crystal	symmetry	case	method	remark	result
tetragonal ordered Ag₂Te₀.₅S₂.₅	I4/m	-	HSE	-	theoretical band gap 0.00 eV
tetragonal Ta₂Se	P4/nmm	-	r²SCAN+rVV10	-	nearest neighbours (Ta–Se) 2.67 Å; nearest neighbours (Ta–Ta) 2.83 Å
hexagonal GeO₂	-	F–Al complex (F(O)–Al(Ge))	HSE	-	binding energy (positive if they attract) (Al_Ge(0) + F_O(+1) → Al_Ge–F_O(+1)) 0.64 eV; binding energy (positive if they attract) (Al_Ge(-1) + F_O(+1) → Al_Ge–F_O(0)) 1.53 eV
Sc3PdAl3Si2	P-62m	-	r²SCAN	-	volume 17.1 Å³ per atom
Rb2PbTh2Te6	C2/m	-	r²SCAN+rVV10	-	rms displacement along one axis at 298 K (Rb) 0.162 Å; rms displacement along one axis at 298 K (Pb) 0.146 Å; rms displacement along one axis at 298 K (Th) 0.117 Å; rms displacement along one axis at 298 K (Te) 0.129 Å
rhombohedral ordered Ge₀.₁₂₅Si₀.₈₇₅	R3m	-	r²SCAN	-	volume 20.4 Å³ per atom
tetragonal Rb₆Mn₂ZrO₂F₁₀	I4/mmm	-	r²SCAN+U+rVV10	-	volume 17.3 Å³ per atom
WPd2Cu	P4/mmm	-	r²SCAN	-	colour CIELAB (L*) 82; colour CIELAB (a*) -1; colour CIELAB (b*) 2; colour CIELAB (C*) 3
BaZnBi2	I4/mmm	(001) surface, sites: 1	RPA, on RPBE's structures	relaxed again to a volume 9% larger than its try's	adsorption energy of H in the RPA -0.39 eV
trigonal CaCuMgF₆	P3̄1c	-	HSE	-	sizes of the largest moments within atomic spheres (Cu) 0.84 μB
monoclinic MgAlPO	P2	-	r²SCAN+rVV10	-	density 2.68 g/cm³; energy above competing phases 101 meV/atom; cohesive energy 4.77 eV/atom
LaCr2CmO6	Pmc21	-	HSE	-	sizes of the largest moments within atomic spheres (Cm) 6.44 μB; sizes of the largest moments within atomic spheres (Cr) 2.40 μB
monoclinic BaSi(PO₄)₂	C2/m	F-on-O substitution (F(O)), Wyckoff position 4i (0.32, 0, 0.88), at the chemical potential limit that most favours the defect	r²SCAN with HSE06 band edges	further charges may be stable	formation energy with Fermi level in mid gap 1.30 eV
tetragonal BaScSi	P4/nmm	-	r²SCAN	-	interband ε2 (3 eV) 11; interband ε2 (5 eV) 5.9
2D heterostructure BiOCl/phosphorene	-	-	r²SCAN+rVV10	-	binding energy 13.8 meV/Å²; spacing 3.39 Å; interface dipole -0.0708 eV
monoclinic Fe₂VSe₄	C2/m	-	r²SCAN	-	energy of formation -0.56 eV per atom
chalcopyrite MgSiP2	I-42d	electrons	PBEsol on HSE06 bands	-	highest phonon energy 64 meV
orthorhombic SnPb₃SSe₂Te	Pmm2	-	GGA-PBEsol	-	energy of formation -0.45 eV per atom
monoclinic Ca₂RhZrO₆	P2₁/c	-	r²SCAN	-	field gradient Vzz (Zr) -3.04 ×10²¹ V/m²; field gradient's asymmetry (Zr) 0.98; quadrupole coupling size (Zr) 12.9 MHz; highest NQR line (Zr) 3.43 MHz
tetragonal TiMnPd₁₄	P4/mmm	-	r²SCAN	-	energy of formation -0.28 eV per atom
Sc2AsO2	I4/mmm	-	r²SCAN	-	absorption of a small sphere in water (400 to 700 nm) 24 μm²/μm³; absorption of a small sphere in water (700 to 1350 nm) 3.9 μm²/μm³
NbS3	P-1	-	r²SCAN+rVV10	-	layer thickness between outermost nuclei 6.22 Å; layer spacing in the crystal 9.11 Å; shortest contact between layers 3.55 Å
orthorhombic V₆Si₅(010)/cubic NaCl(100) interface	-	-	r²SCAN+rVV10	-	shortest distance across 2.54 Å; interface dipole 1.31 eV
cubic ordered AlSb₀.₁₂₅As₀.₈₇₅	F4̄3m	-	r²SCAN	-	shear modulus 42.9 GPa; Young's modulus 107 GPa; Poisson ratio 0.25; density 3.78 g/cm³; hydrostatic bulk modulus 72.3 GPa; universal anisotropy index 0.49
hexagonal Au₂SnBi	P6̄m2	Pb-on-Bi substitution (Pb(Bi)), site fraction 1/8	HSE	-	density of states within about 0.4 eV of the Fermi level 0.364 states/eV per atom
rhombohedral Ge₃Pb₃C₂	R3m	-	GGA-PBEsol	-	elastic constant C33 125.2 GPa; elastic constant C44 6.79 GPa; Poisson's ratio (Hill average) 0.353
monoclinic La₂Ag₃In	Cm	-	r²SCAN	-	resistivity at 300 K 73.9 μΩ cm
cubic GaP(110)/orthorhombic Au₂O₃(110) interface, coincidence cell 2	-	-	r²SCAN+rVV10	-	shortest distance across 1.55 Å
tetragonal LiLa₂Ir₄Ge₃	P4̄m2	-	r²SCAN	-	plasma frequency 3.26 eV; rms Fermi velocity 4.13 ×10⁵ m/s; resistivity times mean free path 20.3 ×10⁻¹⁶ Ω m²; lowest plasma frequency 2.87 eV; highest plasma frequency 3.44 eV; resistivity times mean free path along best axis 18.3 ×10⁻¹⁶ Ω m²
MgRh	C2/m	-	r²SCAN	-	plasma frequency 4.54 eV; rms Fermi velocity 6.05 ×10⁵ m/s; resistivity times mean free path 15.5 ×10⁻¹⁶ Ω m²; lowest plasma frequency 3.44 eV; highest plasma frequency 5.50 eV; resistivity times mean free path along best axis 10.4 ×10⁻¹⁶ Ω m²
La6AgSi2	Immm	-	r²SCAN	-	states at the Fermi level per eV per atom of its element (La 5d) 1.07; states at the Fermi level per eV per atom of its element (La 4f) 0.091; states at the Fermi level per eV per atom of its element (Ag 4d) 0.10; states at the Fermi level per eV per atom of its element (Si 3p) 0.22
monoclinic Zr₂Ta₃Ge₄	P2₁/c	-	r²SCAN	-	energy of formation -0.68 eV per atom